First-principles data

At the PBEsol on HSE06 bands+SOC level, conduction electrons in clausthalite (PbSe) (remark: The mobility isn't shown to be converged with the carriers' mesh of wavevectors; HSE06's gap is hardly wider than PBEsol's, or is narrower, as it can be where PBEsol inverts the bands. The scattering would then be that of the wrong states, so the values are doubtful) shows a drift mobility at 300 K of 1600 cm²/(V s), a weighted mobility (T = 300 K) of 190 cm²/(V s), a diffusion coefficient D at 300 K of 41 cm²/s, a transport relaxation time τ at 300 K of 83 fs, a transport effective mass at 300 K of 0.092 mₑ and a DOS effective mass including valley degeneracy at 300 K of 0.25 mₑ.